crystal & symmetry & case & measured & theory & result \\
\hline
Mg3(BO3)2 & Pnnm & at 300 K & - & DFT-r2SCAN & phonon thermal conductivity (κ$_{ph}$) 12 W/(m·K); lattice thermal conductivity without isotope scattering 12 W/(m·K); lattice contribution to the thermal conductivity with 100 nm grains 8.6 W/(m·K); lattice heat diffusivity 4.3 mm²/s; constant-volume heat capacity 2.80 MJ/(m³ K); heat-capacity-weighted anharmonic linewidth-to-frequency ratio in percent 1.2 \\
Ho$_{2}$O$_{3}$ & Ia-3 & - & - & DFT-r2SCAN & closest Ho–O contact distance 2.23 Å \\
SrMg$_{3}$GeN$_{4}$ & Cm & (010) slab & - & DFT-r2SCAN & surface energy per unit area 1.55 J/m^2 \\
CrRh4CuAl2 & P4/mmm & - & - & r2SCAN+SOC & MAE per unit volume 0.58 MJ/m³; magnetic anisotropy ΔE 0.38 meV per magnetic atom \\
Ti(AsO4)F & C2/c & - & - & DFT-r2SCAN & phonon free energy at 50 K 74 meV atom⁻¹; phonon free energy at 100 K 73 meV atom⁻¹; phonon free energy at 200 K 64 meV atom⁻¹; phonon free energy at 298 K 49 meV atom⁻¹; phonon free energy at 600 K -33 meV atom⁻¹; phonon free energy at 1000 K -196 meV atom⁻¹ \\
NaRhS$_{2}$ & P-3m1 & uniaxial strain ε = -1% along [11-20] & - & DFT-PBEsol & energy relative to the unstrained structure 0.683 meV atom⁻¹; uniaxial stress (tension positive) -1.239 GPa \\
Tl$_{2}$CO$_{3}$ & C2/m & - & - & r2SCAN+rVV10 & effective mass of holes at 7° to the c-axis 0.99 m0; effective mass of holes in the b direction 1.0 m0; hole effective mass at 7° from the a* axis 2.9 m0 \\
kagome FeSn & P6/mmm & - & - & DFT-r2SCAN & spectral width of the hyperbolic regime 0.00 eV; mean interband ε″ (800–2500 nm) 37 \\
Hg3BeTe4 & I-42m & - & - & HSE06+SOC & intrinsic Seebeck coefficient at 300 K with DOS scattering -1003 μV/K; intrinsic Seebeck coefficient at 600 K with DOS scattering -507 μV/K; intrinsic Seebeck coefficient at 900 K with DOS scattering -335 μV/K \\
La$_{2}$Rh$_{4}$Sn$_{3}$Sb & P-4m2 & - & - & DFT-r2SCAN & ε$_{2}$^inter(0.5 eV) 63; ε$_{2}$^inter(0.75 eV) 43; ε$_{2}$^inter(1 eV) 37; ε$_{2}$^inter(1.25 eV) 23; ε$_{2}$^inter(1.5 eV) 18; ε$_{2}$^inter(2 eV) 13 \\
C$_{14}$H$_{13}$IN$_{2}$PdS & P-1 & - & - & r2SCAN+rVV10 & m$_{e}$* (7° from [100]) 7.5 m0; effective electron mass at 16° to the c direction 29 m0 \\
Ca$_{2}$ZrPt$_{4}$Ge$_{3}$ & P-4m2 & - & - & DFT-r2SCAN & modulus of the zirconium nuclear quadrupole coupling e²Qq/h 14.0 MHz; highest Zr NQR frequency 4.21 MHz \\
HfTiMoNi & P4mm & - & - & DFT-PBEsol & K$_{0}$ 169 GPa \\
Sr$_{2}$WN$_{3}$ & P-1 & evaluated at temperature T = 600 K & - & DFT-r2SCAN & median heat-carrier MFP 12 nm; κ-weighted median phonon speed 2.4 km s⁻¹; median relaxation time of heat-carrying phonons 4.2 ps \\
NaGaW$_{2}$O$_{8}$ & P2/c & - & - & r2SCAN+U & ΔE$_{f}$ -2.24 eV atom⁻¹ \\
Zr4V4SiGe3 & Pm & - & - & r2SCAN+SOC & volume per atom 16.7 Å3/atom \\
Na$_{6}$Si$_{3}$OS$_{8}$ & P2$_{1}$/c & using the r²SCAN-relaxed structure & Na6Si3OS8 (monoclinic): band gap 3.57 eV & HSE06 with spin-orbit coupling & calculated band-gap energy 4.59 eV \\
Rb$_{3}$USn$_{2}$S$_{6}$ & C2/m & - & - & r2SCAN+rVV10 & electron DOS mass m$_{de}$ 12 m0; CB effective density of states at 300 K 1.1e+21 cm^-3; energy difference from the first conduction band to the next with the same spin 0.00 eV; m$_{h}$ 0.98 m0; density-of-states mass m$_{d}$* for holes 2.4 m0; N$_{v}$ at 300 K 9.1e+19 cm^-3 \\
ordered Sr$_{0.5}$Ca$_{0.5}$Te$_{0.5}$Se$_{0.5}$ & R3m & Se antisite on the Te site (SeTe), defect formation energy minimized over growth conditions & - & r2SCAN+rVV10 with HSE06 band edges & formation energy for E$_{F}$ in the middle of the band gap 0.02 eV \\
Mg$_{6}$Ga$_{3}$Sn & P2$_{1}$/c & tin-119 Mössbauer spectra & - & DFT-r2SCAN & isomer shift at Sn nuclei (CaSnO$_{3}$ or SnO$_{2}$ standard) 2.04 mm/s; ΔE$_{Q}$(Sn) -1.44 mm/s; main component V$_{zz}$ of the EFG tensor at Sn 17.2 ×10²¹ V/m²; EFG asymmetry parameter η at the Sn site 0.29 \\
RuSi$_{4}$P$_{4}$ & P1 & CB electrons & - & r2SCAN+SOC & largest ratio of power factor to scattering time at 300 K with a thermopower of at least 100 μV/K in magnitude 12 ×10¹⁰ W/(m K² s) \\
Sc$_{4}$Ti$_{3}$WN$_{8}$ & R-3m & - & - & DFT-r2SCAN & volume per atom 10.3 Å3/atom \\
LaYbSe$_{3}$ & Cmcm & - & - & DFT-HSE06 & calculated band-gap energy 1.12 eV \\
B$_{4}$C & Cm & H interstitial defect (H$_{i}$) & - & DFT-HSE06 & (+/-) level relative to the valence band maximum 2.32 eV; (+/-) level's depth below the conduction band minimum 1.47 eV \\
HfSnO$_{4}$ & Cmmm & temperature: 300, mass of: Sn, mass: 28.1 & - & Boltzmann equation in r2SCAN, with Sn's mass set to 28.1 & wave-like tunneling fraction of the lattice thermal conductivity at 300 K from the Boltzmann transport equation in r2SCAN with the mass of one element altered 0.77 %; r2SCAN BTE 4ph share of heat-carrying phonon scattering at T = 300 K with mass substitution on one element 4.0 %; Λ$_{50}$ at 300 K (phonon BTE, r2SCAN, mass of one element changed) 60.8 nm; κ$_{L}$ along a at 300 K (BTE, r2SCAN, one element's mass modified) 25.33 W/(m·K); κ$_{L}$ along b at 300 K (r2SCAN, phonon BTE, modified mass for one element) 27.66 W/(m·K); c-axis lattice thermal conductivity at 300 K from the Boltzmann transport equation in r2SCAN with the atomic mass of one element altered 52.36 W/(m·K) \\
Cs$_{2}$SrCrI$_{6}$ & C2/m & - & - & DFT-HSE06 & calculated band-gap energy 2.48 eV \\
Zr3Pd4Bi2Sb2 & I-42m & (001) surface, ending in half a plane of ZrBi2 over 2 Pd & - & DFT-r2SCAN & surface energy per unit area 1.37 J/m^2 \\
orthorhombic SiS$_{2}$(100) on cubic SiC$_{2}$N$_{4}$(111) & - & - & - & r2SCAN+rVV10 & shortest interfacial contact distance 1.71 Å \\
LaAgGa & Pmma & - & - & DFT-r2SCAN & ΔE$_{f}$ -0.52 eV atom⁻¹ \\
Ba$_{4}$Ga$_{2}$Bi$_{3}$P$_{3}$ & Ama2 & wavelength: 555, thickness: 200 & - & r2SCAN, from the optical spectrum & Drude plasma energy ħω_p 3.18 eV \\
trigonal Ge$_{2}$Sb$_{2}$Te$_{5}$ & - & - & - & r2SCAN+rVV10 & mean phonon frequency 97 cm-1; equivalent Debye temperature for the first phonon frequency moment 187 K; largest phonon band gap 0 cm-1; zero-point energy correction 18.1 meV atom⁻¹; specific heat c$_{v}$ at 298 K 0.214 J g⁻¹ K⁻¹ \\
NaLiCeSe$_{3}$ & P2$_{1}$/m & - & - & DFT-HSE06 & calculated min. direct gap 1.84 eV; calculated band-gap energy (incl. SOC) 1.55 eV; calculated minimum direct band gap with spin-orbit coupling 1.68 eV \\